| compound | space group | system | theory | result |
|---|---|---|---|---|
| scandium indium nitride (Sc₂In₂N₃) | P3̄m1, no. 164 | - | r²SCAN | mean atomic volume 16.5 Å^3/atom |
| lutetium bismuth telluride (Lu₄Bi₃Te) | Pm3̄m, no. 221 | - | r2SCAN+rVV10 | ρ_calc 10.43 g/cm^3; energy above the lowest-energy combination of other phases -13 meV/atom; cohesive energy of the solid 4.59 eV/atom; DOS at EF 0.23 per eV per atom |
| LaTiIr₂Ga intermetallic | I4̄m2, no. 119 | - | PET-MAD-S 1.6 (machine-learned potential) | lowest zone-centre optic mode frequency (negative when imaginary) 82.95 cm⁻¹ |
| lithium bismuth zinc fluoride (LiBiZnF₆) | P3̄1c, no. 163 | - | r2SCAN shifted to the HSE06 gap | photon energy hν at the 1 per micron onset of direct absorption 6.44 eV; calculated absorption threshold measured from the band-gap energy 0.41 eV; photon energy hν at the 10 per micron onset of direct absorption 6.47 eV; direct optical absorption coefficient α at λ = 589 nm 0.00 per μm; ideal PCE at 0.5 μm absorber thickness (direct transitions only) 0.0 % |
| Co₂OF₃ | C2/m, no. 12 | - | r2SCAN+U | mean-field estimate of the ordering temperature 1090 K; Curie–Weiss temperature -251 K |
| magnesium indium molybdenum oxide (Mg₂InMoO₆) | P1, no. 1 | evaluated at temperature T = 300 K | r2SCAN+U | lattice thermal conductivity 6.6 W m-1 K-1; isotope-pure lattice thermal conductivity (LTC) 6.6 W m-1 K-1; lattice thermal conductivity including grain-boundary scattering (100 nm grains) 4.1 W m-1 K-1; phonon thermal diffusivity 2.3 mm²/s; heat capacity at constant volume (Cv) 2.83 MJ/(m³ K); anharmonic phonon line width in % of frequency (heat-capacity-weighted average) 2.0 |
| Cu₄Sr₂Sb₃As | P4̄m2, no. 115 | - | r²SCAN | ρ_calc 6.73 g/cm^3 |
| AlBN₂ | R3m, no. 160 | at 6 gigapascals | M06-SX | calculated minimum vertical band gap 5.537 eV |